Calculated properties

- Sc2SnTe5 (I4/mmm): r²SCAN+rVV10 magnetic moment per formula unit 0.00 μB
- CaAlSnN3 (Cm): HSE06 hybrid DFT magnetic moment per formula unit 0.00 μB
- Fe6PdNi (P4/mmm, No. 123): DFT (PBEsol) (remark: another spin order may be lower) magnetic moment per formula unit 16.98 μB
- Y2CuSn (P21/m, No. 11): r2SCAN meta-GGA magnetic moment per formula unit 0.9 μB
- La2HfO4 (P63/mmc, No. 194): r2SCAN meta-GGA (remark: the magnetic order is undecided) magnetic moment per formula unit 0.37 μB
- MoBe16Sn7Ge8As32 (P-4, No. 81): r2SCAN meta-GGA (remark: the magnetic order is undecided) magnetic moment per formula unit 2.00 μB
- Ba3(AsO4)2 (R-3m): r2SCAN meta-GGA magnetic moment per formula unit 0.00 μB
- Ca2MnTaO6 (P21/m, No. 11): r2SCAN meta-GGA magnetic moment per formula unit 0.00 μB
- eskolaite (chromia): TASK magnetic moment per formula unit 0.00 μB
- Y2IrO5 (P21/c): r2SCAN meta-GGA magnetic moment per formula unit 0.00 μB
- potassium trifluorostannate(II) (KSnF3) (Pmmn, No. 59): r²SCAN+rVV10 magnetic moment per formula unit 0.00 μB
- Sc3Co2CuC3 (Cccm, No. 66): r2SCAN meta-GGA magnetic moment per formula unit 0.00 μB
- BaCdO2 (Pnma): DFT (PBE) magnetic moment per formula unit 0.00 μB
- Sc3VO4Cl4 (Fmm2, No. 42): HSE12 (remark: another spin order may be lower) magnetic moment per formula unit 2.00 μB
- Co3Cu3Bi2 (Amm2, No. 38): WC (remark: another spin order may be lower) magnetic moment per formula unit 4.24 μB
- YFe2O5 (Pbam, No. 55): r²SCANh magnetic moment per formula unit 0.00 μB
- Sc5Ir6Sn (Immm, No. 71): r2SCAN meta-GGA magnetic moment per formula unit 0.87 μB
- CuC10N2H8Cl4 (P-1, No. 2): r²SCAN+rVV10 magnetic moment per formula unit 0.00 μB
- KY2MnO5 (Immm, No. 71): optB86b-vdW (remark: other calculations of this phase find no net moment) magnetic moment per formula unit 4.00 μB
- tin dioxide (SnO2) (Pbca, No. 61): HSE06+D3 magnetic moment per formula unit 0.00 μB
- Ti3Pd12Hg (P4/mmm, No. 123): r2SCAN meta-GGA magnetic moment per formula unit 0.00 μB
- SrAuSF (Cmme): r2SCAN meta-GGA magnetic moment per formula unit 0.00 μB
- WC-type vanadium carbide: PBEsol+SOC (remark: another spin order may be lower) magnetic moment per formula unit 0.64 μB
- magnetite (iron(II,III) oxide): r²SCANh magnetic moment per formula unit 4.00 μB